{"formula": "Rb2Cu9CdV6O26", "sg": "Pm", "xc": "r²SCAN+U", "density ρ [g cm⁻³]": 4.79, "energy relative to competing phases [meV atom⁻¹]": 11}
{"formula": "Ba3MgSi2", "sg": "Ibam", "xc": "r2SCAN", "elastic stiffness constant C44 [GPa]": 14.3, "elastic stiffness constant C55 [GPa]": 20.6, "elastic stiffness constant C66 [GPa]": 20.9}
{"formula": "Pd8Ag2Al", "sg": "C2/m", "xc": "r2SCAN", "Pd 4d projected DOS at the Fermi level (states/eV per Pd atom)": 0.91, "Ag 4d projected DOS at the Fermi level (states/eV per Ag atom)": 0.082, "Al 3p projected DOS at the Fermi level (states/eV per Al atom)": 0.17}
{"formula": "CaCr2O7", "sg": "P21", "xc": "r2SCAN", "V_zz at the Ca nucleus [×10²¹ V/m²]": 2.29, "calcium electric field gradient (EFG) asymmetry parameter": 0.77, "unsigned quadrupole coupling constant (QCC) of Ca [MHz]": 2.26, "highest Ca NQR frequency [MHz]": 0.454}
{"formula": "CaZn2Br6·6H2O", "sg": "C2/m", "xc": "r²SCAN+rVV10", "energy above the convex hull [meV atom⁻¹]": 12, "cohesive energy of the solid [eV/atom]": 3.41, "density ρ [g cm⁻³]": 2.99}
{"formula": "YSc4S6", "sg": "Cmcm", "xc": "r2SCAN", "Y 4d projected DOS at the Fermi level (states/eV per Y atom)": 0.17, "Sc 3d projected DOS at the Fermi level (states/eV per Sc atom)": 0.75, "S 3p projected DOS at the Fermi level (states/eV per S atom)": 0.047}
{"formula": "Ta2Ru", "sg": "I4/mmm", "xc": "r2SCAN", "phonon-induced electrical resistivity parallel to the basal plane at 300 K [μΩ cm]": 38.75, "c-axis resistivity due to electron-phonon scattering at 300 K [μΩ cm]": 59.04, "electron-phonon coupling constant λ": 1.577, "electron mean free path at 300 K [nm]": 3.569}
{"formula": "Hg3Se2Cl2", "sg": "I213", "xc": "r2SCAN", "powder d_eff [pm/V]": 0.65, "d_max for E(2ω) ∥ E(ω) [pm/V]": 0.89, "n": 2.351, "Miller's rule coefficient Δ [pm/V]": 0.007}